DFT results

[r2SCAN] orthorhombic K2CoMnSe4 (C222): unit cell volume (16 atoms) = 413.8 Å³
[vdW-DF-cx] cubic barium zinc tungstate (Ba2ZnWO6) (Fm-3m): unit cell volume (40 atoms) = 530.8 Å³, volume per atom = 13.27 Å³
[PET-OMat-S (machine-learned potential)] Ta4Ni (I4/m): unit cell volume (Z = 2) = 169.0 Å³
[MACE-MPA-0 (machine-learned potential)] monoclinic MnSn4Te2Se3 (Cm): volume of the conventional unit cell = 576.4 Å³, number of atoms in the cell = 20, volume per atom = 28.82 Å³
[PBE] monoclinic In3Ga2P3Sb2 (Cm): unit cell volume = 558.5 Å³, number of formula units Z = 2
[HSE06] TiCu2Pd (P4/mmm): volume of the conventional unit cell (Z = 1) = 56.81 Å³
[r²SCAN+rVV10] tiemannite (mercury selenide): cell volume V = 233.9 Å³, number of atoms in the cell = 8, volume per atom = 29.24 Å³
[r2SCAN] Eu2SiO4 (P21/m): conventional cell volume (Z = 2) = 204.3 Å³
[PBE+U] monoclinic CaCo3Ge4O12 (C2): volume of the conventional unit cell (Z = 2) = 483.6 Å³, volume per atom = 12.09 Å³
[PBEsol] TaMo2 (Fd-3m): volume of the unit cell (Z = 8) = 399.6 Å³
[PBE] β-germanium nitride (P63/m): cell volume V = 180.0 Å³, number of atoms in the cell = 14
[revPBE] rhombohedral CuSiO3·H2O (R-3): unit cell volume (hexagonal axes, 144 atoms) = 1525 Å³
[r²SCAN+rVV10] TaTi2Se6 (C2/m): conventional cell volume = 398.2 Å³, number of formula units Z = 2
[MS0] cubic LiAg2AlF6 (Fm-3m): conventional cell volume (40 atoms) = 450.6 Å³
[BEEF-vdW] trigonal Zr3S2Se2Te2 (P3m1): unit cell volume (Z = 1) = 256.9 Å³, volume per atom = 28.55 Å³
[r2SCAN] monoclinic Y4ScSiTe5 (C2/m): unit-cell volume = 664.1 Å³, number of formula units Z = 2, volume per atom = 30.19 Å³
[r2SCAN] Y3Al (Pm-3m): unit cell volume = 109.5 Å³, number of atoms in the cell = 4, volume per atom = 27.38 Å³
[EAM (force field)] hcp nickel: cell volume = 21.98 Å³, number of atoms in the cell = 2, volume per atom = 10.99 Å³
[HISS+SOC] monoclinic CuAgHgSnSe2Te2 (C2): unit cell volume = 461.2 Å³, number of atoms in the cell = 16
[r²SCAN0] hexagonal chromium diphosphide (CrP2) (P63/mmc): conventional cell volume (Z = 2) = 82.90 Å³, volume per atom = 13.82 Å³
[HISS] Ge5SSe2Te2 (R3m) (remark: doubtful: it relaxed to a cell whose proportions differ from the given one's by over 8%): conventional cell volume (hexagonal axes) = 744.4 Å³, number of atoms in the cell = 30
[r²SCAN+rVV10] Cu3Ga (P63/mmc): cell volume V (8 atoms) = 95.92 Å³
[r2SCAN] tetragonal Ag3Cu (P4/nmm): volume of the conventional unit cell = 126.6 Å³, number of atoms in the cell = 8
[PBEsol] beta-beryllium oxide: conventional cell volume (Z = 4) = 57.27 Å³
[MACE-MPA-0 (machine-learned potential)] InGa2BN4 (Pm): volume of the unit cell (Z = 1) = 88.24 Å³
[MS0] orthorhombic lithium ozonide (LiO3) (Imm2): unit-cell volume (Z = 2) = 75.03 Å³
[r2SCAN] tetragonal ordered MnCo2In1.5Ga1.5 (I4/mmm) (remark: doubtful): volume of the conventional unit cell = 345.8 Å³, number of atoms in the cell = 24
[vdW-DF3-opt2] Ba2NiZn (R3m): unit-cell volume (hexagonal axes, 12 atoms) = 403.9 Å³, volume per atom = 33.65 Å³
[PBEsol] triclinic Ta2AgO6 (P-1): unit cell volume (9 atoms) = 118.7 Å³, volume per atom = 13.19 Å³
[SevenNet-0 (machine-learned potential)] cubic TaMoNiAl (F-43m): conventional cell volume (Z = 4) = 238.4 Å³
[r2SCAN] cubic NaPtAs (P213): cell volume V (Z = 4) = 268.6 Å³
[PBEsol] CaAg2Zn3 (P6/mmm): cell volume V (6 atoms) = 107.9 Å³